| Formula | Symmetry | Theory | Spin magnetisation [T] |
|---|---|---|---|
| monoclinic Cu3RhNi | #9 | r2SCAN + spin-orbit coupling | 0.15 |
| rhombohedral CrKF6 | #148 | r2SCAN + spin-orbit coupling | 0.11 |
| orthorhombic CoLa2N3 | #71 | r2SCAN + spin-orbit coupling | 0.28 |
| K2CuCrSe4 | Fddd | r2SCAN + spin-orbit coupling | 0.06 |